Cu2MgSiSe2S2 [Fmm2, No. 42], hole carriers / HSE06 + SOC / thermoelectric power (TEP) at 600 K with doping of 1e+18 per cubic centimetre: 673 μV K⁻¹ / thermoelectric power (TEP) at 600 K with doping of 1e+19 per cubic centimetre: 476 μV K⁻¹ / thermoelectric power (TEP) at 600 K with doping of 1e+20 per cubic centimetre: 294 μV K⁻¹ / thermoelectric power (TEP) at 600 K with doping of 1e+21 per cubic centimetre: 154 μV K⁻¹
NaSr3BiO6 [R-3c, No. 167], n-type carriers / r2SCAN + SOC / thermoelectric power (TEP) at 600 K with doping of 1e+18 per cubic centimetre: -494 μV K⁻¹ / thermoelectric power (TEP) at 600 K with doping of 1e+19 per cubic centimetre: -299 μV K⁻¹ / thermoelectric power (TEP) at 600 K with doping of 1e+20 per cubic centimetre: -126 μV K⁻¹
Sr2ScAlS5 [Cmc21, No. 36], n-type carriers / HSE06 + SOC / thermoelectric power (TEP) at 600 K with doping of 1e+18 per cubic centimetre: -545 μV K⁻¹ / thermoelectric power (TEP) at 600 K with doping of 1e+19 per cubic centimetre: -348 μV K⁻¹ / thermoelectric power (TEP) at 600 K with doping of 1e+20 per cubic centimetre: -166 μV K⁻¹ / thermoelectric power (TEP) at 600 K with doping of 1e+21 per cubic centimetre: -31 μV K⁻¹
SrLaAuTe2Se [Cmcm, No. 63], hole carriers / HSE06 + SOC / thermoelectric power (TEP) at 600 K with doping of 1e+18 per cubic centimetre: 540 μV K⁻¹ / thermoelectric power (TEP) at 600 K with doping of 1e+19 per cubic centimetre: 347 μV K⁻¹ / thermoelectric power (TEP) at 600 K with doping of 1e+20 per cubic centimetre: 179 μV K⁻¹ / thermoelectric power (TEP) at 600 K with doping of 1e+21 per cubic centimetre: 60 μV K⁻¹
Ga(SO4)F [C2/c], electrons / r2SCAN + SOC / thermoelectric power (TEP) at 600 K with doping of 1e+18 per cubic centimetre: -497 μV K⁻¹ / thermoelectric power (TEP) at 600 K with doping of 1e+19 per cubic centimetre: -302 μV K⁻¹ / thermoelectric power (TEP) at 600 K with doping of 1e+20 per cubic centimetre: -127 μV K⁻¹
MoAl3 [C2/m, No. 12], hole carriers / HSE06 + SOC / thermoelectric power (TEP) at 600 K with doping of 1e+18 per cubic centimetre: -93 μV K⁻¹ / thermoelectric power (TEP) at 600 K with doping of 1e+19 per cubic centimetre: -50 μV K⁻¹ / thermoelectric power (TEP) at 600 K with doping of 1e+20 per cubic centimetre: 174 μV K⁻¹ / thermoelectric power (TEP) at 600 K with doping of 1e+21 per cubic centimetre: 78 μV K⁻¹
Sr2NbN3 [C2/c, No. 15], n-type carriers / r2SCAN + SOC / thermoelectric power (TEP) at 600 K with doping of 1e+18 per cubic centimetre: -763 μV K⁻¹ / thermoelectric power (TEP) at 600 K with doping of 1e+19 per cubic centimetre: -564 μV K⁻¹ / thermoelectric power (TEP) at 600 K with doping of 1e+20 per cubic centimetre: -366 μV K⁻¹ / thermoelectric power (TEP) at 600 K with doping of 1e+21 per cubic centimetre: -170 μV K⁻¹
LiH3As2O7 [C2/m, No. 12], n-type carriers / HSE06 + SOC / thermoelectric power (TEP) at 600 K with doping of 1e+18 per cubic centimetre: -504 μV K⁻¹ / thermoelectric power (TEP) at 600 K with doping of 1e+19 per cubic centimetre: -308 μV K⁻¹ / thermoelectric power (TEP) at 600 K with doping of 1e+20 per cubic centimetre: -132 μV K⁻¹